Computed values

ordered In$_{0.125}$Ga$_{0.125}$Al$_{0.75}$N [#6] by DFT-PBEsol => unit cell volume 178.4 Å³, number of atoms in the cell 16
Ni$_{4}$CoFeTa$_{2}$ [#65] by PET-OMat-S (machine-learned potential) => unit cell volume (Z = 2) 197.7 Å³, volume per atom 12.35 Å³
HgCdMg$_{4}$Se$_{6}$ [#1] by DFT (r2SCAN) => unit cell volume (Z = 1) 325.6 Å³
Au$_{6}$AgZr [#12] by DFT (r2SCAN) => unit cell volume 286.2 Å³, number of atoms in the cell 16, volume per atom 17.89 Å³
TaRb$_{3}$S$_{4}$ [#217] by DFT (r2SCAN) => unit cell volume (16 atoms) 525.8 Å³
Nb$_{4}$TaP$_{5}$ [#187] by DFT-PBE => unit cell volume 159.9 Å³, number of formula units Z 1
Sr$_{2}$AsI [#166] by SevenNet-l3i5 (machine-learned potential) => unit cell volume (hexagonal axes) 439.2 Å³, number of atoms in the cell 12
CrMgSF$_{5}$ [#2] by r2SCAN+U => unit cell volume 217.3 Å³, number of formula units Z 2
ordered Hf$_{0.5}$Zr$_{0.5}$CoAs [#115] by DFT (r2SCAN) => unit cell volume (6 atoms) 96.88 Å³
Nb6SbAl [Pm-3] by DFT-PBEsol => unit cell volume 140.1 Å³, number of atoms in the cell 8
Ac$_{3}$Ba$_{2}$O$_{2}$N$_{2}$H [#139] by r2SCAN+rVV10 => unit cell volume 415.2 Å³, number of atoms in the cell 20, volume per atom 20.76 Å³
Co$_{4}$AlTa [#216] by DFT (r2SCAN) => unit cell volume (Z = 4) 283.8 Å³